First-principles data

Crystal; Space group; Case; Functional; Remark; Result
Co on SiGe(001); -; -; r2SCAN with HSE06 band edges; -; "electron injection barrier 0.669 eV; hole injection barrier 0.365 eV"
rhombohedral TmCo₁₂B₆; R3̄m; -; r2SCAN meta-GGA; 4f moments left out; "slope of ln(magnetic moment) vs. ln(volume) 1.74; B 222 GPa"
monoclinic ZrNbNiSi₂; C2/m; -; r2SCAN meta-GGA; -; "ε2^inter(0.5 eV) 46; ε2^inter(0.75 eV) 37; ε2^inter(1 eV) 31; ε2^inter(1.25 eV) 27; ε2^inter(1.5 eV) 23; ε2^inter(2 eV) 19"
orthorhombic YAuTe₂; Ima2; -; HSE06 hybrid DFT; -; theoretical Eg 0.49 eV
monoclinic Cu₂VO₃(PO₄); Cm; -; GW (G0W0 from r2SCAN); -; "renormalisation factor Z at the valence-band maximum 0.67; Z_CBM 0.65"
orthorhombic antiperovskite Ca₃SiO; Pnma; Ca 2p, reference: calcium, in space group 225; r2SCAN meta-GGA; -; "BE relative to the VBM 345.85 eV; core-level shift (CLS) -0.35 eV; core-level shift excluding final-state screening -1.20 eV; core-level shift due to final-state effects 0.85 eV"
Na₂BrI; -; 2D sheet; MS2; doubtful; E_vac − E_VBM 6.41 eV
tetragonal Cs₂PtCl₄; P4/mmm; p-type carriers; HSE06 + SOC; The holes are so heavy that they may hop rather than move in bands, which the calculation assumes; "absolute Seebeck coefficient S(T = 300 K) at doping level N = 1e+18 cm⁻³ 656 μV K⁻¹; absolute Seebeck coefficient S(T = 300 K) at doping level N = 1e+19 cm⁻³ 458 μV K⁻¹; absolute Seebeck coefficient S(T = 300 K) at doping level N = 1e+20 cm⁻³ 264 μV K⁻¹; absolute Seebeck coefficient S(T = 300 K) at doping level N = 1e+21 cm⁻³ 98 μV K⁻¹"
cubic CaZnSn; F4̄3m; neutral Ca on the Sn site (Ca_Sn), 24-atom cell, from the pure elements; HSE06 hybrid DFT; doubtful: it includes the strain energy of another functional's geometry; formation enthalpy 3.01 eV
tetragonal TbCo₂Si₂; I4/mmm; -; r2SCAN meta-GGA; -; bulk modulus B0 158 GPa
Sr2CoO3Cl; P21/m; -; r2SCAN+U; -; "modulus of the chlorine nuclear quadrupole coupling e²Qq/h 1.06 MHz; highest Cl NQR frequency 0.535 MHz"
MnRu3Ga2; Cmmm; -; r2SCAN meta-GGA; -; "bare intraband plasma frequency ħω_p 4.36 eV; lowest principal unscreened plasma frequency 3.22 eV; lowest plasmon energy 19.80 eV; percentage of solar radiation absorbed by an opaque slab 42 %; luminous transmittance of a 10 nm thick film 29 %; bandwidth of hyperbolic dispersion 0.00 eV"